Co₆NbTa (space group P6̄m2, hexagonal); GGA-PBEsol; unit cell volume 92.12 Å³; number of atoms in the cell 8; volume per atom 11.52 Å³
Sc2TiSiO7 (space group Cm); rigid-ion Morse (force field); unit cell volume (Z = 2) 274.6 Å³
Mg3OsH6 (space group Amm2); r²SCAN; unit cell volume 414.4 Å³; number of atoms in the cell 40; volume per atom 10.36 Å³
GaCuGe₂O₆ (space group R3, rhombohedral); HSE; unit cell volume (hexagonal axes) 292.5 Å³; number of atoms in the cell 30; volume per atom 9.750 Å³
SrLaPd4As4 (space group Cmmm); r²SCAN; unit cell volume 395.0 Å³; number of formula units Z 2
RhPtBi6 (space group C2/m); r²SCAN+rVV10; unit cell volume 927.4 Å³; number of formula units Z 4
ZnNa₂S₂ (space group Ibam, orthorhombic); MACE-MPA-0 (machine-learned potential); unit cell volume (20 atoms) 432.3 Å³; volume per atom 21.61 Å³
C15 Pt₂Ho; vdW-DF-cx; unit cell volume 435.4 Å³; number of formula units Z 8; volume per atom 18.14 Å³
ZnSr (space group Cmcm, orthorhombic); AM05; unit cell volume 244.9 Å³; number of formula units Z 4; volume per atom 30.61 Å³
TaSi₃C₄ (space group P3m1, trigonal); PET-MAD-S 1.6 (machine-learned potential); unit cell volume 90.28 Å³; number of atoms in the cell 8
cubic perovskite HfSrO₃; PBE0; unit cell volume (Z = 1) 69.90 Å³
Nb₂MoTaHfC₅ (space group Imm2, orthorhombic); GGA-PBE; unit cell volume 225.8 Å³; number of atoms in the cell 20
Ge₃SSe₂ (space group C2/m, monoclinic); GGA-PBEsol; unit cell volume (Z = 4) 496.1 Å³; volume per atom 20.67 Å³
Ga₂Pd₂HfLa (space group P3̄m1, trigonal); GGA-PBEsol; unit cell volume 117.5 Å³; number of atoms in the cell 6
SrS₃ (space group Aea2, orthorhombic); LAK; unit cell volume (16 atoms) 413.5 Å³
Ga₇Hf (space group Fm3̄m, cubic); GGA-PBEsol; unit cell volume (32 atoms) 549.7 Å³